monoclinic Li2Mn3O2F4 (C2, No. 5) was studied in r2SCAN+U (remark: the magnetic order is undecided), where its largest atom-resolved magnetic moment equals 4.09 Bohr magnetons, its saturation magnetic polarisation J_s equals 0.45 T and its E(lowest non-FM order) − E(FM) equals -110 meV per magnetic atom.
hexagonal Tl3AsO4 (P63, No. 173) was studied in HSE, where its calculated energy gap equals 3.38 eV.